DFT results

We ran r2SCAN+rVV10 on TaZrHfTe$_{2}$Se$_{4}$ [Cm, no. 8] and found that its unit cell volume (Z = 2) is 475.5 Å³.
When ZrSi$_{4}$C$_{5}$ [R3m, no. 160] is calculated with PET-OMat-S (machine-learned potential), the volume of the unit cell (hexagonal axes, Z = 3) is 349.5 Å³ and the volume per atom is 11.65 Å³.
When SnSi$_{7}$ [P-43m, no. 215] is calculated with PBEsol, the unit-cell volume is 172.7 Å³ and the number of formula units Z is 1.
When Al$_{8}$Te$_{2}$Se$_{3}$S$_{3}$ [P3m1, no. 156] is calculated with PBE+D3(BJ), the unit-cell volume (16 atoms) is 394.7 Å³.
When alpha-quartz germanium dioxide is calculated with rigid-ion Morse (force field), the unit cell volume is 149.6 Å³ and the number of atoms in the cell is 9.
We ran SevenNet-0 (machine-learned potential) on BiAuSr [P6$_{3}$/mmc, no. 194] and found that its volume of the unit cell (6 atoms) is 186.2 Å³.
We ran r2SCAN on TaCaB$_{4}$ [P6/mmm, no. 191] and found that its cell volume V is 62.16 Å³ and its number of formula units Z is 1.
We ran PBEsol on Al$_{3}$Ga$_{5}$P$_{4}$As$_{4}$ [Cm, no. 8] and found that its cell volume (32 atoms) is 686.5 Å³.
We ran r2SCAN on ZnAuLaSb$_{2}$ [P3m1, no. 156] and found that its unit cell volume (Z = 1) is 139.3 Å³.
We ran PBEsol on strontium titanate [Amm2, no. 38] and found that its unit cell volume is 118.5 Å³ and its number of atoms in the cell is 10.
We ran r2SCAN+rVV10 on SrMg6Zn2 [P4/mmm] and found that its volume of the conventional unit cell is 208.5 Å³, its number of atoms in the cell is 9 and its volume per atom is 23.17 Å³.
When CdTiB$_{2}$O$_{6}$ [R-3, no. 148] is calculated with HSE06, the cell volume (hexagonal axes, 30 atoms) is 303.3 Å³.
We ran r2SCAN+D3(BJ) on NbTaCl$_{6}$Br$_{2}$ [C2, no. 5] and found that its unit cell volume is 514.0 Å³ and its number of atoms in the cell is 20.
We ran r2SCAN on Hf$_{2}$PtO$_{6}$ [P4$_{2}$/mnm, no. 136] and found that its unit-cell volume is 216.9 Å³, its number of atoms in the cell is 18 and its volume per atom is 12.05 Å³.
When WZrCo$_{2}$O$_{8}$ [Amm2, no. 38] is calculated with PET-OMat-S (machine-learned potential) (remark: not the ground state), the cell volume V is 328.4 Å³ and the number of formula units Z is 2.
When YRb$_{3}$F$_{6}$ [Ia-3, no. 206] is calculated with r2SCAN+rVV10, the unit-cell volume is 1759 Å³, the number of atoms in the cell is 80 and the volume per atom is 21.99 Å³.
We ran MACE-MPA-0 (machine-learned potential) on TiSiO4 [P321] and found that its conventional cell volume is 229.3 Å³ and its number of atoms in the cell is 12.
We ran MACE-MPA-0 (machine-learned potential) on bismuth ferrite [R3c, no. 161] (remark: not the ground state) and found that its cell volume V (hexagonal axes) is 394.1 Å³ and its number of formula units Z is 6.
We ran rev-vdW-DF2 on Si$_{3}$As$_{2}$Se$_{8}$ [Pccm, no. 49] and found that its unit cell volume (Z = 2) is 697.1 Å³ and its volume per atom is 26.81 Å³.
We ran r2SCAN on Ti$_{3}$PN [Cmcm, no. 63] and found that its volume of the conventional unit cell (Z = 4) is 251.6 Å³ and its volume per atom is 12.58 Å³.
When K2Li2PbO4 [C2/m] is calculated with MACE-MPA-0 (machine-learned potential), the cell volume V (Z = 2) is 256.8 Å³.
We ran r2SCAN+rVV10 on CsAlCl4 [Pnma] and found that its unit cell volume is 745.2 Å³, its number of atoms in the cell is 24 and its volume per atom is 31.05 Å³.
When Cu$_{5}$Ni$_{2}$ [R-3m, no. 166] is calculated with LDA, the unit-cell volume (hexagonal axes) is 223.3 Å³ and the number of formula units Z is 3.
We ran rVV10 on Laves phase Bi$_{2}$Rb and found that its unit cell volume (Z = 8) is 912.5 Å³.